{"compound": "CaAl3", "space_group": "Fm-3m", "method": "HSE06 hybrid DFT", "remark": "doubtful: it includes the strain energy of another functional's geometry", "ΔE_f [eV per atom]": 0.04}
{"compound": "iron gallium oxide Fe₃Ga₅O₁₂", "space_group": "P2₁, monoclinic", "method": "r2SCAN meta-GGA", "ΔE_f [eV per atom]": -1.91}
{"compound": "Dy2Fe14Al3", "space_group": "R-3m", "method": "r2SCAN meta-GGA", "ΔE_f [eV per atom]": -0.06}
{"compound": "thallium neodymium erbium selenide Tl₃Nd₂ErSe₆", "space_group": "C2/m, monoclinic", "method": "r2SCAN+rVV10", "ΔE_f [eV per atom]": -1.59}
{"compound": "ZnCoAl4O8", "space_group": "F-43m", "method": "r2SCAN+rVV10", "ΔE_f [eV per atom]": -2.86}
{"compound": "FrKHfO3", "space_group": "Cmcm", "method": "r2SCAN meta-GGA", "ΔE_f [eV per atom]": -2.69}
{"compound": "WC-type TaC", "space_group": "P6̄m2, hexagonal", "method": "optB88-vdW", "remark": "doubtful: it includes the strain energy of another functional's geometry", "ΔE_f [eV per atom]": -0.33, "experiment": "TaC (Fm-3m): formation enthalpy = -35 kcal/mol (298 K)"}
{"compound": "CuCdInS3", "space_group": "Cm", "method": "DFT-LDA", "remark": "doubtful: it includes the strain energy of another functional's geometry", "ΔE_f [eV per atom]": -0.59}
{"compound": "intermetallic TaW₅Mo₂", "space_group": "I4/mmm, tetragonal", "method": "DFT (PBEsol)", "ΔE_f [eV per atom]": -0.05}
{"compound": "Ga₅Sb₃N₆As₂", "space_group": "P3m1, trigonal", "method": "r2SCAN meta-GGA", "ΔE_f [eV per atom]": 0.05}
{"compound": "thallium copper scandium chloride TlCuScCl₆", "space_group": "C2, monoclinic", "method": "r2SCAN+rVV10", "ΔE_f [eV per atom]": -1.63}
{"compound": "copper zinc iron oxide CuZn₂FeO₄", "space_group": "P3̄m1, trigonal", "method": "r2SCAN meta-GGA", "ΔE_f [eV per atom]": -1.39}
{"compound": "Ba4PdSI2", "space_group": "P2/m", "method": "r2SCAN+rVV10", "ΔE_f [eV per atom]": -1.55}
{"compound": "TaZrWMo", "space_group": "F-43m", "method": "HSE06 hybrid DFT", "remark": "doubtful: it includes the strain energy of another functional's geometry", "ΔE_f [eV per atom]": 0.08}
{"compound": "HgGa₂S₂Se₂", "space_group": "P1, triclinic", "method": "rSCAN", "remark": "doubtful: it includes the strain energy of another functional's geometry", "ΔE_f [eV per atom]": -0.66}
{"compound": "MgZnGeSeS₃", "space_group": "P1, triclinic", "method": "WC", "ΔE_f [eV per atom]": -0.80}
{"compound": "Cs₄Na₂PAs", "space_group": "P6̄m2, hexagonal", "method": "r2SCAN+SOC", "ΔE_f [eV per atom]": -0.42}
{"compound": "lead zirconium oxide Pb₂ZrO₄", "space_group": "I4/mmm, tetragonal", "method": "r2SCAN meta-GGA", "ΔE_f [eV per atom]": -2.22}
{"compound": "MgCdSnO4", "space_group": "Imma", "method": "r2SCAN meta-GGA", "ΔE_f [eV per atom]": -2.04}
{"compound": "intermetallic TiRu₄Ga₃", "space_group": "I4/mmm, tetragonal", "method": "r2SCAN meta-GGA", "ΔE_f [eV per atom]": -0.54}
{"compound": "GeO₂", "space_group": "Pbcn, orthorhombic", "method": "r2SCAN meta-GGA", "ΔE_f [eV per atom]": -1.80, "experiment": "GeO2 (phase not stated): formation enthalpy = -1.852 eV/atom (298 K, apparently amorphous form, combustion calorimetry)"}
{"compound": "intermetallic Ba₂Mg₁₂In₇", "space_group": "P3̄, trigonal", "method": "r2SCAN meta-GGA", "ΔE_f [eV per atom]": -0.24}
{"compound": "ZnMn(SeO₄)₂", "space_group": "I4̄m2, tetragonal", "method": "r2SCAN+U", "ΔE_f [eV per atom]": -1.13}
{"compound": "rubidium magnesium copper selenide RbMgCuSe₂", "space_group": "Cmme, orthorhombic", "method": "r2SCAN+SOC", "ΔE_f [eV per atom]": -1.09}